When In₂ScN₃ in No. 9 is calculated with DFT (PBE), the volume of the conventional unit cell (24 atoms) is 373.7 Å³.
When Pb₃PdSr in No. 107 is calculated with DFT (PBEsol), the volume of the conventional unit cell is 285.1 Å³ and the number of atoms in the cell is 10.
When Yb₂La₂Te₅ in No. 11 is calculated with r²SCAN+rVV10, the volume of the conventional unit cell (36 atoms) is 1204 Å³ and the volume per atom is 33.45 Å³.
When ZrHfS₄ in No. 10 is calculated with PET-MAD-S 1.6+D3(BJ) (machine-learned potential), the volume of the conventional unit cell is 135.3 Å³, the number of atoms in the cell is 6 and the volume per atom is 22.55 Å³.
When BeNO₃F in No. 24 is calculated with r²SCAN+rVV10, the volume of the conventional unit cell (Z = 4) is 364.1 Å³.
When Al₂Ga₂InAs₅ in No. 8 is calculated with SevenNet-l3i5 (machine-learned potential), the volume of the conventional unit cell is 497.3 Å³ and the number of formula units Z is 2.
When MnCuIn₂S₄ in No. 25 is calculated with MACE-MPA-0 (machine-learned potential), the volume of the conventional unit cell is 185.2 Å³, the number of atoms in the cell is 8 and the volume per atom is 23.15 Å³.
When fluorite-type In₂Au is calculated with DFT (LDA), the volume of the conventional unit cell (12 atoms) is 268.7 Å³ and the volume per atom is 22.39 Å³.
We ran DFT (PBE) on perovskite LuLaO₃ and found that its volume of the conventional unit cell (Z = 4) is 293.9 Å³ and its volume per atom is 14.69 Å³.
We ran PET-OMat-S (machine-learned potential) on VWN₂ in No. 51 and found that its volume of the conventional unit cell is 76.31 Å³ and its number of formula units Z is 2.
When Li₂F in No. 164 is calculated with DFT (PBEsol), the volume of the conventional unit cell is 35.47 Å³ and the number of formula units Z is 1.
When Mo₂W₄TiTa in No. 115 is calculated with PET-MAD-S 1.6 (machine-learned potential), the volume of the conventional unit cell is 129.1 Å³ and the number of formula units Z is 1.
We ran DFT (LDA) on Ca₂SiTe₄ in No. 121 and found that its volume of the conventional unit cell (Z = 2) is 509.9 Å³ and its volume per atom is 36.42 Å³.
We ran hybrid DFT (HSE06) on AlNiIrMn in No. 47 (remark: doubtful: it relaxed to a cell whose proportions differ from the given one's by over 8%) and found that its volume of the conventional unit cell is 53.06 Å³ and its number of atoms in the cell is 4.
We ran SCAN on zircon-type TmPO₄ and found that its volume of the conventional unit cell (Z = 4) is 272.2 Å³.
When CaBe4CN2 in P-3m1 is calculated with DFT (r2SCAN), the volume of the conventional unit cell (8 atoms) is 66.88 Å³.
When Ti₃Zn₂O₈ in No. 14 is calculated with DFT (r2SCAN), the volume of the conventional unit cell (Z = 2) is 265.5 Å³.
When Kr in No. 225 is calculated with r²SCAN+D3(BJ)-ATM+SOC, the volume of the conventional unit cell is 186.6 Å³ and the number of atoms in the cell is 4.
When ZnHgCdTe₃ in No. 156 is calculated with DFT (PBEsol), the volume of the conventional unit cell (Z = 1) is 192.0 Å³ and the volume per atom is 32.00 Å³.
We ran r²SCAN+rVV10 on GeIr₂Te₃ in No. 4 and found that its volume of the conventional unit cell is 252.6 Å³ and its number of atoms in the cell is 12.
We ran DFT (PBE) on Pd₅Rb in No. 191 and found that its volume of the conventional unit cell (6 atoms) is 118.5 Å³.
When ThY₂SrTe₆ in No. 12 is calculated with r²SCAN+rVV10, the volume of the conventional unit cell is 1478 Å³, the number of formula units Z is 4 and the volume per atom is 36.95 Å³.
When Sn₂ZnSr₂OS₆ in No. 113 is calculated with DFT (PBE), the volume of the conventional unit cell (Z = 2) is 613.0 Å³.
We ran DFT (r2SCAN) on Zn2ZrO4 in C2/m and found that its volume of the conventional unit cell (Z = 2) is 180.3 Å³.